Simulation summary

SCAN predicts that orthorhombic Au4CuAl [Cmmm, no. 65] has a density of states within about 0.2 eV of the Fermi level of 0.298 states/eV per atom. r²SCANh gives chalcopyrite BeGeP2 a volume of 17.4 Å³ per atom. r2SCAN gives B20 RhSi [P213, no. 198] a density of 8.47 g/cm³, an energy above competing phases of 41 meV/atom, a cohesive energy of 5.85 eV/atom and a states at Fermi level of 0.12 per eV per atom. When RhSi (P213) is measured, the density is 8.513 g/cm³ (cubic). r²SCAN+U predicts that rhombohedral Mn2(SO4)3 [R-3, no. 148] (T = 600 K) has a cubic forces at classical thermal displacements percent of harmonic of 20. r2SCAN predicts that rhombohedral CuPt4S8 [R-3m, no. 166] has a formation energy of -0.37 eV per atom. r2SCAN predicts that rhombohedral V3W3Al2 [R32, no. 155] has a shear modulus of 95.8 GPa, a Young's modulus of 250 GPa, a Poisson ratio of 0.31, a density of 10.9 g/cm³, a hydrostatic bulk modulus of 217 GPa and a universal anisotropy index of 0.43. r²SCAN+rVV10 predicts that the MoS2(0001) (P63/mmc)/Cu2CdSnTe4(103) (I-42m) interface has a work of separation of 0.236 J/m², a shortest distance across of 2.28 Å and an interface dipole of -0.0881 eV. r2SCAN gives monoclinic Pd13Ga5 [C2/m, no. 12] a resistivity times mean free path along worst axis of 31.7 ×10⁻¹⁶ Ω m². OFR2 predicts that Cu3Bi [P63/mmc] has a density of states within about 0.2 eV of the Fermi level of 0.315 states/eV per atom. r²SCAN+U gives orthorhombic CsCoO2 [Cmce, no. 64] an energy above hull of 0.0 meV/atom and a density of 4.80 g/cm³. r2SCAN gives monoclinic LaAuSn2 [P21/m, no. 11] a plasma frequency of 2.44 eV, a rms Fermi velocity of 5.62 ×10⁵ m/s, a resistivity times mean free path of 53.7 ×10⁻¹⁶ Ω m², a lowest plasma frequency of 1.32 eV, a highest plasma frequency of 3.40 eV and a resistivity times mean free path along best axis of 31.0 ×10⁻¹⁶ Ω m². r²SCAN+rVV10 gives monoclinic (C12H10O4N2)Cl2 [C2, no. 5] an elastic constant (C44) of 8.9 GPa, an elastic constant (C55) of 9.8 GPa, an elastic constant (C66) of 10.3 GPa, an elastic constant (C15) of -7.4 GPa, an elastic constant (C25) of -2.8 GPa and an elastic constant (C35) of -15.6 GPa.